triclinic C8H18N2O4 [P-1, No. 2] by r²SCAN+rVV10 => energy above hull 93 meV/atom, cohesive energy 4.34 eV/atom, density 1.40 g/cm³
non-crystalline Si43N25H32 (mass density 2.305 g cm⁻³) by r²SCAN with HSE06's shift (remark: a learned potential made the glass; this method failed a lab check: refractive index) => refractive index at 633 nm 2.483
tetragonal lanthanum orthotantalate [I41/a, No. 88], n-type conduction by r²SCAN + SOC => highest power factor over relaxation time (300 K) 19 ×10¹⁰ W/(m K² s), highest power factor over relaxation time (600 K) 29 ×10¹⁰ W/(m K² s), highest power factor over relaxation time (900 K) 28 ×10¹⁰ W/(m K² s)
AuPd2In [P4/mmm] by PET-OMAD-S (machine-learned potential) => volume 16 Å³/atom
NaScSi2O6 [C2/c], holes by r²SCAN + SOC => Seebeck coefficient at 900 K (doping 1e+18 per cm³) 804 μV/K, Seebeck coefficient at 900 K (doping 1e+19 per cm³) 606 μV/K, Seebeck coefficient at 900 K (doping 1e+20 per cm³) 409 μV/K, Seebeck coefficient at 900 K (doping 1e+21 per cm³) 222 μV/K
NaTa3N5 [Cmcm], holes by HSE06 + SOC => highest power factor over relaxation time (600 K) 0.89 ×10¹⁰ W/(m K² s), highest power factor over relaxation time (900 K) 1.1 ×10¹⁰ W/(m K² s)
tetragonal Cu2BiLaO2Se2 [P4mm, No. 99], V_{Cu} defect by r²SCAN with HSE06 band edges => transition level above valence band (0/-1) 0.01 eV, transition level below conduction band (0/-1) 1.00 eV
triclinic C28H18N6O10Zn2 [P-1, No. 2] by HSE06 => calculated least direct gap 3.24 eV, calculated band gap with spin-orbit coupling 3.24 eV
orthorhombic WSr3O5Cl2 [Cmcm, No. 63] by r2SCAN => mean Bader charge (Sr) 1.65 e, mean Bader charge (W) 3.01 e, mean Bader charge (O) -1.26 e, mean Bader charge (Cl) -0.84 e
orthorhombic bismuth molybdenum fluoride BiMo2F11 [Ibam, No. 72] by r²SCAN+U => sizes of spin moments (with spin-orbit coupling, Mo) 1.14 μB
monoclinic Y3VO8H3 [P21/m, No. 11] by r²SCAN+U shifted to the HSE06 gap => refractive index at long wavelengths 1.88, electronic permittivity 3.52, refractive index at 589 nm 1.90, birefringence at long wavelengths 0.033, birefringence at 589 nm 0.035, Abbe number 45
trigonal magnesium nickel cobalt fluoride MgNiCoF6 [P-31c, No. 163] by r²SCAN+U => electrons per atom (filled shells, Ni 3d) 8.1, band centre from the valence band top (filled shells, Ni 3d) -2.49 eV, electrons per atom (filled shells, Co 3d) 7.1, band centre from the valence band top (filled shells, Co 3d) -2.06 eV, electrons per atom (filled shells, F 2p) 5.8, band centre from the valence band top (filled shells, F 2p) -3.89 eV
monoclinic C2H8Cl2CuN4 [C2/c, No. 15], (001) facet, NCl termination above Cu by r²SCAN+rVV10 => filled surface states above valence top 0.28 eV, empty surface states below conduction bottom 0.12 eV, tensile surface stress averaged over directions 0.1 N/m
monoclinic lead zinc sulfide PbZn5S6 [C2/m, No. 12] by r²SCAN+rVV10 => calculated band gap 2.1 eV
cubic Ca-Co-Sn compound Ca3Co4Sn4 [I-43m, No. 217] by r2SCAN => net moment 0.0 μB/atom
trigonal niobium tungsten molybdenum carbide Nb2WMoC4 [P3m1, No. 156] by r²SCAN-L (remark: doubtful: it includes the strain energy of another functional's geometry) => energy of formation -0.2 eV/atom